Calculated properties

With r2SCAN+rVV10, we obtain for C$_2$H$_5$ClN$_4$ in P2$_1$/c a unit-cell volume of 508.8 Å³ and a number of formula units Z of 4.
Calculations on zinc nitrate in Pa$\bar{3}$ with DFT-r2SCAN yield a unit cell volume (Z = 4) of 419.0 Å³ and a volume per atom of 11.64 Å³.
With PET-MAD-S 1.6 (machine-learned potential), we obtain for Fr$_2$GeCl$_4$ in I4/mmm a unit cell volume (Z = 2) of 482.5 Å³.
Calculations on In$_8$Bi$_4$SeS$_3$ in C222 with HISS yield a unit-cell volume (32 atoms) of 846.7 Å³.
With DFT-r2SCAN, we obtain for ReW$_2$Ni$_{12}$ in I4/m a unit-cell volume of 338.6 Å³ and a number of atoms in the cell of 30.
Calculations on PdAl in R$\bar{3}$m with HISS yield a cell volume (hexagonal axes, Z = 3) of 84.89 Å³.
With SevenNet-0 (machine-learned potential), we obtain for ScYAl$_2$As$_4$ in I4/mmm a unit cell volume of 342.2 Å³, a number of formula units Z of 2 and a volume per atom of 21.39 Å³.
With HSE06+D3, we obtain for carbon dioxide in P4$_2$/mnm (remark: doubtful: two programs disagree under rVV10) a conventional cell volume of 90.63 Å³ and a number of atoms in the cell of 6.
Calculations on Zn$_8$SeTe$_7$ in Pmm2 with DFT-HSE06 yield a unit-cell volume (16 atoms) of 452.0 Å³ and a volume per atom of 28.25 Å³.
Calculations on Pt$_3$Bi$_2$S$_2$ in I2$_1$3 with DFT-r2SCAN yield a unit cell volume of 613.2 Å³, a number of atoms in the cell of 28 and a volume per atom of 21.90 Å³.
Calculations on AgCuGa$_2$Se$_2$Te$_2$ in C2 with BEEF-vdW yield a volume of the conventional unit cell of 443.4 Å³ and a number of formula units Z of 2.
Calculations on YCu$_4$Al$_8$ in I4/mmm with DFT-r2SCAN yield a unit-cell volume (Z = 2) of 388.9 Å³ and a volume per atom of 14.96 Å³.
Calculations on Al5P3Se3 in Pmm2 with MACE-MPA-0 (machine-learned potential) yield a unit cell volume (Z = 1) of 251.2 Å³ and a volume per atom of 22.83 Å³.
Calculations on Rb$_2$MgVF$_6$ in Fm$\bar{3}$m with r2SCAN+U yield a volume of the unit cell (Z = 4) of 558.8 Å³.
With DFT-r2SCAN, we obtain for Ni$_4$ZnAl$_5$ in P4/mmm a volume of the conventional unit cell (Z = 1) of 123.4 Å³.
Calculations on PbMg$_2$Cl$_6$ in P$\bar{3}$1m with DFT-PBEsol yield a volume of the unit cell of 221.3 Å³, a number of atoms in the cell of 9 and a volume per atom of 24.59 Å³.
Calculations on yttrium tantalate in P$\bar{4}$m2 with DFT-PBE yield a unit cell volume (Z = 1) of 70.09 Å³ and a volume per atom of 11.68 Å³.
Calculations on Fe$_3$CoB$_4$ in Pm with DFT-PBE yield a volume of the unit cell of 63.32 Å³, a number of formula units Z of 1 and a volume per atom of 7.915 Å³.
With DFT-PBEsol, we obtain for TiWRhAl$_3$ in Amm2 a unit cell volume (12 atoms) of 176.2 Å³.
With PET-OMat-S (machine-learned potential), we obtain for Ba$_4$AsCl$_5$ in Immm a cell volume (20 atoms) of 753.1 Å³.
With DFT-PBE, we obtain for LuTiO2S in P4/mmm a unit cell volume of 71.85 Å³ and a number of formula units Z of 1.
Calculations on In$_7$AlAs$_8$ in Pmm2 with PET-OMAD-S (machine-learned potential) yield a volume of the unit cell of 440.6 Å³, a number of atoms in the cell of 16 and a volume per atom of 27.54 Å³.
With DFT-r2SCAN, we obtain for Ca$_2$PtO$_4$ in Pbam a volume of the unit cell of 175.6 Å³, a number of atoms in the cell of 14 and a volume per atom of 12.54 Å³.
Calculations on MgZnO2 in P3m1 with DFT-r2SCAN yield a conventional cell volume (4 atoms) of 47.24 Å³.
Calculations on YInCl$_6$ in C2 with r2SCAN+rVV10 yield a unit cell volume of 446.2 Å³ and a number of atoms in the cell of 16.
With r2SCAN+rVV10, we obtain for Be$_2$GeTe$_4$ in I$\bar{4}$2m a volume of the conventional unit cell of 371.6 Å³ and a number of atoms in the cell of 14.
Calculations on Cd$_2$ZnS$_3$ in Imm2 with r2SCAN+D4 yield a unit cell volume of 276.1 Å³ and a number of atoms in the cell of 12.
Calculations on Pt2Si in P-62m with DFT-PBEsol yield a unit-cell volume of 129.3 Å³ and a number of atoms in the cell of 9.
With r2SCAN+rVV10, we obtain for SrLa$_2$Se$_4$ in I$\bar{4}$2d a cell volume (Z = 4) of 759.6 Å³.
With DFT-r2SCAN, we obtain for WPd2 in Immm a volume of the unit cell of 89.39 Å³ and a number of formula units Z of 2.
With r2SCAN+U, we obtain for Cs$_3$NiO$_2$(CO$_3$) in P$\bar{1}$ a unit cell volume of 464.8 Å³ and a number of formula units Z of 2.
With DFT-r2SCAN, we obtain for MgCdHgS$_3$ in C222$_1$ a unit cell volume of 591.5 Å³ and a number of atoms in the cell of 24.